{"formula": "calcium orthostannate (Ca₂SnO₄)", "sg": "No. 55", "case": "+1.5% equibiaxial strain in (001)", "xc": "PBEsol", "lowest zone-centre optic mode frequency (negative when imaginary) [cm^-1]": 101.0}
{"formula": "titanium nitride (TiN)", "sg": "No. 194", "xc": "r²SCAN", "worst-axis ρ0λ [×10⁻¹⁶ Ω m²]": 9.64}
{"formula": "NdCd(100) (Pm-3m) on top of CdO(100) (Fm-3m)", "xc": "r²SCAN+rVV10 with HSE06 band edges", "remark": "this method failed a lab check: a barrier's change between two metals on one substrate; 4f levels left out", "Ec − EF at the interface [eV]": -1.46, "EF − Ev at the interface [eV]": 2.34}
{"formula": "TbAgAs2", "sg": "Pnma", "xc": "r²SCAN", "small-sphere absorption in water over the 400–700 nm range [μm²/μm³]": 13, "small-sphere absorption in water over the 700–1350 nm range [μm²/μm³]": 3.6}